Task: estimate the r2SCAN result for SnSi₃ [R3m, no. 160].
Answer: cell volume V (hexagonal axes) 565.1 Å³ and number of atoms in the cell 24

Q: What does rev-vdW-DF2 give for NaLiSnS₂ [Cmc2₁, no. 36]?
A: The cell volume V (20 atoms) is 416.2 Å³ and the volume per atom is 20.81 Å³.

Q: What does r2SCAN give for ScHfB₄ [P6/mmm, no. 191]?
A: The cell volume V is 59.76 Å³ and the number of formula units Z is 1.

Q: What does PBEsol give for BaRu₂Sb₂ [I4/mmm, no. 139]?
A: The cell volume V (10 atoms) is 234.0 Å³ and the volume per atom is 23.40 Å³.

Q: What does PBE+D3(BJ) give for BiSbBr6 [R3]?
A: The cell volume V (hexagonal axes, Z = 3) is 826.8 Å³.

Task: estimate the HSE06 result for Lu₆As₂PSb₃ [C2/m, no. 12].
Answer: cell volume V 606.0 Å³ and number of atoms in the cell 24

Task: estimate the r2SCAN result for KRu₂Ge₂ [I4/mmm, no. 139].
Answer: cell volume V 202.4 Å³ and number of formula units Z 2

Task: estimate the PBEsol result for Sc₆Pd₃Li₂Ag [Immm, no. 71].
Answer: cell volume V (Z = 2) 433.7 Å³